## La2Ba2O5 [Pnma], temp. 300 K
r2SCAN results
lattice thermal conductivity along the a axis: 1.2 W/(m K)
b-direction phonon thermal conductivity kph: 1.1 W/(m K)
LTC along the c-axis: 1.3 W/(m K)

## GaPSeS3 [P1], at 600 K
r2SCAN results
lattice thermal conductivity along the a axis: 2.2 W/(m K)
b-direction phonon thermal conductivity kph: 2.3 W/(m K)
LTC along the c-axis: 2.6 W/(m K)

## Sb3O4Cl [P2/c], temp. 300 K
r2SCAN results
lattice thermal conductivity along the a axis: 0.89 W/(m K)
b-direction phonon thermal conductivity kph: 0.88 W/(m K)
LTC along the c-axis: 1.9 W/(m K)

## InPd2Zr2Sb [I-42d], temp. 600 K
r2SCAN results
phonon thermal conductivity: 5.7 W/(m K)
isotopically pure κph: 5.8 W/(m K)
phonon thermal conductivity for a grain size of 100 nm: 3.9 W/(m K)
lattice thermal diffusivity αL: 3.0 mm²/s
volumetric heat capacity at constant volume: 1.91 MJ/(m³ K)
heat-capacity-weighted mean anharmonic linewidth relative to frequency (%): 1.0

## Ba2P7I [P21/m], temp. 600 K
r2SCAN+rVV10 results
lattice thermal conductivity along the a axis: 0.74 W/(m K)
b-direction phonon thermal conductivity kph: 0.71 W/(m K)
LTC along the c-axis: 0.74 W/(m K)

## CuAg2AsS4 [I-4], temp. 300 K
r2SCAN results
phonon thermal conductivity: 0.44 W/(m K)
isotopically pure κph: 0.44 W/(m K)
phonon thermal conductivity for a grain size of 100 nm: 0.41 W/(m K)
lattice thermal diffusivity αL: 0.24 mm²/s
volumetric heat capacity at constant volume: 1.82 MJ/(m³ K)
heat-capacity-weighted mean anharmonic linewidth relative to frequency (%): 7.4

## ytterbium oxychloride [R-3m], temp. 600 K
r2SCAN+rVV10 results
phonon thermal conductivity: 6.0 W/(m K)
isotopically pure κph: 6.1 W/(m K)
phonon thermal conductivity for a grain size of 100 nm: 4.4 W/(m K)
lattice thermal diffusivity αL: 2.8 mm²/s
volumetric heat capacity at constant volume: 2.18 MJ/(m³ K)
heat-capacity-weighted mean anharmonic linewidth relative to frequency (%): 2.4

## Sc3SnS6 [R-3], at 600 K
r2SCAN results
lattice thermal conductivity along the a axis: 1.9 W/(m K)
b-direction phonon thermal conductivity kph: 1.9 W/(m K)
LTC along the c-axis: 2.0 W/(m K)